double perovskite strontium magnesium molybdenum oxide [I4/m], Li_{Sr}, in the growth environment that most promotes this defect by r2SCAN with HSE06 band edges (remark: further charges may be stable) => formation energy for EF in the middle of the band gap 1.67 eV
orthorhombic La2AgSnSe5 [Cmc2_1] by r2SCAN+rVV10 => V/N 25.6 Å^3/atom